| Compound | Symmetry | Case | Functional | Remark | Result |
|---|---|---|---|---|---|
| YZrSb2 | C2/m, #12 | - | HSE12 | - | computed band gap 0.00 eV |
| Y6Sn2ON | Fm-3m, #225 | - | r2SCAN | - | L* value 61; CIE a* 30; CIELAB b* (+ yellow, − blue) -16; chroma (C*ab) 34 |
| BaSrZr2O6 | Imm2, #44 | -1% uniaxial strain along [100] | r2SCAN | - | E_strain 1.143 meV atom⁻¹; uniaxial stress σ (positive in tension) -2.350 GPa |
| CaFeO2Cl | C2/m, #12 | at 600 K | r²SCAN+U | - | median velocity of phonons carrying heat along the worst-conducting direction 1.7 km s⁻¹; median heat-carrier lifetime in the least thermally conductive direction 3.6 ps |
| Ba3Pt4Al4 | Cmcm | - | r2SCAN | - | per-axis rms displacement of Ba atoms from equilibrium at 0 K 0.046 angstrom; per-axis rms displacement of Pt atoms from equilibrium at 0 K 0.037 angstrom; per-axis rms displacement of Al atoms from equilibrium at 0 K 0.053 angstrom |
| CrMnNi2 | I4/mmm, #139 | - | r2SCAN | - | plasma frequency 2.85 eV; root-mean-square Fermi velocity 2.27 ×10⁵ m/s; product of electrical resistivity ρ and carrier mean free path λ 20.1 ×10⁻¹⁶ Ω m²; minimum unscreened plasma frequency 1.53 eV; largest intraband plasma frequency 3.32 eV; resistivity scaling figure of merit ρλ for the best axis 15.8 ×10⁻¹⁶ Ω m² |
| interstitially incorporated H at the boundary between C49-TiSi2(131) and the Si(111) substrate | - | 1.3×10¹⁴ per cm² | r2SCAN | an idealized interface; this method failed its lab check | E(impurity at interface) − E(impurity in bulk Si) -1.65 eV; E_seg (bulk C49-TiSi2 → interface) -1.16 eV; redistribution energy of the dopant from bulk Si into bulk C49-TiSi2 -0.48 eV; change in electron barrier height upon doping -0.03 eV |
| YMg14Fe | Amm2 | - | r2SCAN | - | average partial charge on magnesium by Bader partitioning 0.31 e; average partial charge on iron by Bader partitioning -3.80 e |
| Pt2FeAl | P4/mmm | - | r2SCAN | metallic, and in good metals electrons carry most of the heat | bulk-to-shear modulus ratio 2.26; longitudinal sound velocity vL 4.89 km s⁻¹; sound velocity vT (shear mode) 2.58 km s⁻¹; average elastic wave velocity vm 2.88 km s⁻¹; Debye characteristic temperature 355 K; minimum lattice thermal conductivity κ_min 0.96 W m-1 K-1 |
| SrTiO3/KNbO3 on KTaO3(001) | - | - | a dielectric-dependent hybrid+SOC | - | VBO (first layer relative to the second layer) 0.210 eV; computed energy gap of the first layer 3.371 eV; computed energy gap of the second layer 2.902 eV |
| cadmium germanium nitride | I-42d, #122 | at 600 K | r2SCAN | - | cubic-to-harmonic force ratio in percent at classical thermal displacements 21; percentage of the inverse lifetime of heat-carrying phonons due to four-phonon collisions 10; off-diagonal contribution to lattice thermal conductivity in percent 2 |
| CsCl-type CaPd(111) surface | - | outermost layer a half-occupied layer of Ca, subsurface Pd | r2SCAN | - | surface formation energy 0.98 J m⁻² |
| La3AgSnS7 | P63, #173 | n-type carriers | HSE06+SOC | - | thermopower at 900 K for a doping level of 1e+18 cm⁻³ -707 μV/K; thermopower at 900 K for a doping level of 1e+19 cm⁻³ -509 μV/K; thermopower at 900 K for a doping level of 1e+20 cm⁻³ -313 μV/K; thermopower at 900 K for a doping level of 1e+21 cm⁻³ -128 μV/K |
| BaSn2O3 | Imma, #74 | - | r²SCAN+SOC | The undoped crystal's own electrons and holes change the coefficient by 10 μV/K or more up to 10¹⁸ per cm³ at 900 K, and the second set's often at heavier doping and lower temperature too. Those values hang on the gap, and on giving electrons and holes the same relaxation time. r2SCAN usually makes a gap too narrow. HSE06 gives these bands a gap of 1.28 eV | 600 K conductivity-to-relaxation-time ratio (undoped) 0.00095 ×10¹⁸ per Ω m s; 900 K conductivity-to-relaxation-time ratio (undoped) 0.034 ×10¹⁸ per Ω m s |
| Co3RuAl2 | Cm, #8 | - | PBEsol | - | computed band gap 0.00 eV |
| Li3VO4·8H2O | P1, #1 | - | r²SCAN+rVV10 | - | electric field gradient Vzz at V -1.12 ×10²¹ V/m²; EFG asymmetry (V) 0.29; magnitude of the V quadrupole coupling constant 1.41 MHz; max. NQR freq. (V) 0.300 MHz |
| Lu2Ta5V3Fe20 | I-4m2 | - | r2SCAN | - | density 10.21 g/cm^3; cohesion energy 5.24 eV atom⁻¹; DOS at EF 0.933 per eV per atom |
| ordered Sn0.75Ge0.25O2 | Immm, #71 | N_O, site 4h at 0 0.2 0.5 | HSE06 | - | emission FWHM at 300 K for hole capture in charge state -1 0.67 eV |
| V3B2(100) on NiO(100) | - | - | r²SCAN+rVV10 | - | shortest nearest-neighbor distance across the interface 1.88 angstrom; interfacial dipole 0.12 eV |
| KFe2SbO6 | R-3, #148 | - | r²SCAN+U | - | atomic volume 15.4 Å³ per atom |
| Ti2Ta2Ru2Co3Ni3 | P1 | - | r²SCAN+rVV10 | - | density of electronic states g(E) within roughly 0.4 eV on either side of the Fermi level 1.077 states/eV per atom |
| V6RuSi | Pm-3 | - | r2SCAN | - | minimum V–V interatomic distance 2.35 angstrom; dNN(V–Ru) 2.63 angstrom; dNN(V–Si) 2.63 angstrom |
| TiFeAs | P4/nmm, #129 | - | r2SCAN | - | average spin moment ms per Fe site including the moments it induces 2.08 Bohr magnetons |
| C14H14O2S | Pc | - | r²SCAN+rVV10 | - | electron effective mass mn* (density of states) 12 m_e; conduction-band effective DOS at 300 K 1e+21 cm^-3; energy difference between the first and second conduction bands 0.00 eV; valence-band hole effective mass 5.1 m_e; m*_DOS,h 3.9 m_e; effective density of states for holes at T = 300 K 1.9e+20 cm^-3 |